First-principles data

Al₅Bi₂InP₄ in #156 was studied in DFT (PBEsol), where its unit cell volume equals 291.9 Å³ and its number of formula units Z equals 1. Within r2SCAN meta-GGA, cementite (Fe3C) in Pnma is found to have a cell volume V (16 atoms) of 153.9 Å³. Within DFT (PBEsol), CuGa₃P₂S₂ in #115 is found to have a unit cell volume (Z = 1) of 153.6 Å³ and a volume per atom of 19.20 Å³. Sr2H3Br in P-3m1 was studied in BLYP, where its volume of the conventional unit cell (Z = 1) equals 115.8 Å³. Within r2SCAN meta-GGA, Fe₁₀LuV₂ in #71 is found to have a conventional cell volume (Z = 2) of 344.0 Å³. CaFe₃O₁₂V₄ in #12 was studied in PBE+U, where its cell volume equals 421.6 Å³, its number of atoms in the cell equals 40 and its volume per atom equals 10.54 Å³. Within r2SCAN meta-GGA, InLuPt₄Sc₂ in #160 is found to have a unit-cell volume (hexagonal axes, Z = 3) of 437.8 Å³. ScNiIr in Imma was studied in r2SCAN meta-GGA, where its cell volume V equals 179.0 Å³ and its number of atoms in the cell equals 12. B₂LaRu₂ in #139 was studied in rMS-RPBEl, where its unit cell volume equals 160.7 Å³ and its number of formula units Z equals 2. Within r2SCAN meta-GGA, zinc-blende BP in F-43m is found to have a unit cell volume of 93.08 Å³, a number of atoms in the cell of 8 and a volume per atom of 11.64 Å³. ZrNiAs in Cmcm was studied in rev-vdW-DF2, where its unit cell volume equals 202.1 Å³ and its number of formula units Z equals 4. F₂Gd₃O₄Rb in #164 was studied in r2SCAN+rVV10, where its cell volume equals 154.0 Å³ and its number of atoms in the cell equals 10.